DFT results

B1 Re3 Si2 Ti3 (P-62m) was studied in r2SCAN meta-GGA, where its net moment equals 0.00 μB per formula unit.
Within PBE+U, Cr1 Ir2 O6 (P4_2/mnm) (remark: other calculations of this phase find no net moment) is found to have a net moment of 2.3 μB per formula unit.
Within revPBE, fct FePt is found to have a net moment of 3.24 μB per formula unit.
Within r2SCAN meta-GGA, Co2 P2 Pr1 (I4/mmm) (remark: 4f moments left out) is found to have a net moment of 1.71 μB per formula unit.
Hf1 Ni2 O4 (P-4m2) was studied in r2SCAN+U, where its net moment equals 0.00 μB per formula unit.
double perovskite Ba2NiMoO6 (Fm-3m) was studied in PBEsol+U (remark: other calculations of this phase find no net moment), where its net moment equals 2.0 μB per formula unit.
Ce1 Co2 P2 (I4/mmm) was studied in r2SCAN meta-GGA, where its net moment equals 0.00 μB per formula unit.
Within r2SCAN+U+rVV10, Br5 Cu1 K1 Pb1 (C2/c) is found to have a net moment of 0.00 μB per formula unit.
Within DFT (PBEsol), Co3 Fe1 Sn4 (Im-3m) (remark: another spin order may be lower) is found to have a net moment of 3.01 μB per formula unit.
CsCuCl3 (P-3) was studied in r2SCAN+rVV10 (remark: the magnetic order is undecided), where its net moment equals 0.33 μB per formula unit.
Within r2SCAN meta-GGA, C3 Mo2 Zr2 (R-3m) is found to have a net moment of 0.00 μB per formula unit.
Within HSE06 hybrid DFT, Ga2 Ni1 O4 (P-3m1) (remark: another spin order may be lower) is found to have a net moment of 2.00 μB per formula unit.
CoCu (Pm-3m) was studied in DFT (PBE) (remark: another spin order may be lower), where its net moment equals 1.46 μB per formula unit.
Within r2SCAN+rVV10, Fe1 Ni4 Y1 (F-43m) (remark: another spin order may be lower) is found to have a net moment of 4.60 μB per formula unit.
Mn2STe (P3m1) was studied in HSEsol (remark: not the ground state), where its net moment equals 10.00 μB per formula unit.
Within optB88-vdW, Fe2IrRh6 (C2/m) (remark: other calculations of this phase find no net moment) is found to have a net moment of 5.47 μB per formula unit.